Crystal; Space group; Functional; Result
Ti8FeNi3; P4/mmm; r2SCAN; "ω_p 3.81 eV; RMS Fermi velocity 3.26 ×10⁵ m/s; product of electrical resistivity ρ and carrier mean free path λ 11.7 ×10⁻¹⁶ Ω m²; smallest intraband plasma frequency 2.58 eV; highest plasma frequency ω_p in any direction 4.30 eV; product of resistivity and electron mean free path along the most favourable axis 9.16 ×10⁻¹⁶ Ω m²"
Mg2TaN3; C2/m; HSE06; "computed minimum direct energy gap 2.54 eV; computed E_g^SOC 2.11 eV"